Q: What does r2SCAN give for tetragonal Nb5Pd4Au in P4/mmm, tetragonal?
A: The interband ε2 (0.5 eV) is 72, the interband ε2 (0.75 eV) is 57, the interband ε2 (1 eV) is 48, the interband ε2 (1.25 eV) is 44, the interband ε2 (1.5 eV) is 36 and the interband ε2 (2 eV) is 20.

Task: estimate the r2SCAN result for tetragonal Y2Sc2Sn2N in I4/mmm, tetragonal.
Answer: interband ε2 (3 eV) 8.9 and interband ε2 (5 eV) 7.9

Task: estimate the r2SCAN result for tetragonal Sm2Pd2Pb in P4/mbm, tetragonal.
Answer: interband ε2 (3 eV) 16 and interband ε2 (5 eV) 6.9

Q: What does r2SCAN give for tetragonal CaCu9Ge4 in I4/mcm, tetragonal?
A: The interband ε2 (0.5 eV) is 35, the interband ε2 (0.75 eV) is 44, the interband ε2 (1 eV) is 50, the interband ε2 (1.25 eV) is 50, the interband ε2 (1.5 eV) is 40 and the interband ε2 (2 eV) is 30.

Q: What does r2SCAN give for tetragonal SrAu4Ga8Si in P4mm, tetragonal?
A: The interband ε2 (0.5 eV) is 109, the interband ε2 (0.75 eV) is 52, the interband ε2 (1 eV) is 41, the interband ε2 (1.25 eV) is 27, the interband ε2 (1.5 eV) is 23 and the interband ε2 (2 eV) is 22.

Task: estimate the r2SCAN result for tetragonal Ca2Ni4AsP3 in P-4m2, tetragonal.
Answer: interband ε2 (3 eV) 7.3 and interband ε2 (5 eV) 9.2

Task: estimate the r2SCAN result for tetragonal Cu8Ga in I4/mmm, tetragonal.
Answer: interband ε2 (3 eV) 7.0 and interband ε2 (5 eV) 6.5

Task: estimate the r2SCAN result for trigonal La2Pd3PtGa2 in P3m1, trigonal.
Answer: interband ε2 (0.5 eV) 99, interband ε2 (0.75 eV) 43, interband ε2 (1 eV) 25, interband ε2 (1.25 eV) 14, interband ε2 (1.5 eV) 10 and interband ε2 (2 eV) 8.3

Task: estimate the r2SCAN result for monoclinic Ca2ZnSn2 in C2/m, monoclinic.
Answer: interband ε2 (3 eV) 18 and interband ε2 (5 eV) 5.3

Q: What does r2SCAN give for tetragonal NbAu4Zn in P4/mmm, tetragonal?
A: The interband ε2 (3 eV) is 14 and the interband ε2 (5 eV) is 7.6.

Q: What does r2SCAN+rVV10 give for In4PbBi3 in I4/mcm?
A: The interband ε2 (3 eV) is 9.7 and the interband ε2 (5 eV) is 2.6.

Task: estimate the r2SCAN result for cubic Zr6InGa in Pm-3, cubic.
Answer: interband ε2 (0.5 eV) 112, interband ε2 (0.75 eV) 75, interband ε2 (1 eV) 47, interband ε2 (1.25 eV) 44, interband ε2 (1.5 eV) 29 and interband ε2 (2 eV) 22